Calculated properties

With r²SCAN, we obtain for tetragonal InBi (P4/nmm, No. 129) an electrical resistivity of a square nanowire 8 nm wide at 300 K (r2SCAN) of 65.8 micro-ohm cm.
With r²SCAN, we obtain for LiNi (P-6m2) an electrical resistivity of a square nanowire 8 nm wide at 300 K (r2SCAN) of 8.4 micro-ohm cm.
Calculations on Ti2ZnC (R-3m) with r²SCAN yield an electrical resistivity of a square nanowire 8 nm wide at 300 K (r2SCAN) of 41.1 micro-ohm cm.
Calculations on orthorhombic ZrGeSi (Cmcm, No. 63) with r²SCAN yield an electrical resistivity of a square nanowire 8 nm wide at 300 K (r2SCAN) of 42.4 micro-ohm cm.
With r²SCAN, we obtain for monoclinic ScAgAu3 (Cm, No. 8) an electrical resistivity of a square nanowire 8 nm wide at 300 K (r2SCAN) of 26.8 micro-ohm cm.
With r²SCAN, we obtain for tetragonal LiCu2 (I4/mmm, No. 139) an electrical resistivity of a square nanowire 8 nm wide at 300 K (r2SCAN) of 12.2 micro-ohm cm.